Computed values

When the (0 0 1) B1 cesium chloride surface (film thickness 6.9 Å) is calculated with PBE+D3(BJ), the surface electron affinity is 0.98 eV.
We ran DFT (PBEsol) on the (100) surface of In5N2P3 (Imm2) (3.9 Å film) and found that its surface electron affinity is 3.94 eV.
When a (11-20) film of MgTe (about 9 Å thick, with S for the outermost Te) is calculated with DFT (PBEsol), the electron affinity is 3.37 eV.
When a sheet of ZrSnS4 is calculated with revPBE, the electron affinity is 6.21 eV.
When the (11-20) Zn₂SSe surface (#160) (film thickness 3.9 Å) is calculated with DFT (PBEsol), the surface electron affinity is 3.30 eV.
When a 2D sheet of ZrSeTe (2L, θ = 180°, Te atop Zr) is calculated with HSEsol (remark: doubtful), the electron affinity is 5.20 eV.
When the (1 1 0) β-platinum(II) iodide surface (film thickness 10.3 Å) is calculated with DFT (PBEsol), the surface electron affinity is 4.75 eV.
We ran DFT (PBE) on a sheet of MoWS4 (C2/m) (1 layer) and found that its surface electron affinity is 4.01 eV.